We ran DFT-r2SCAN on GaZn5Au8 in I-4, tetragonal and found that its gold 5d density of states at the Fermi energy per eV per gold atom is 0.066, its zinc 3d density of states at the Fermi energy per eV per zinc atom is 0.007, its gallium 4s density of states at the Fermi energy per eV per gallium atom is 0.11 and its gallium 4p density of states at the Fermi energy per eV per gallium atom is 0.39. We ran r²SCAN+SOC on InGa4Bi5 in I-4m2 (on the lattice of InGa4Sb5) and found that its mean density of states in a window of roughly ±0.2 eV centred on EF is 0.080 states/eV per atom.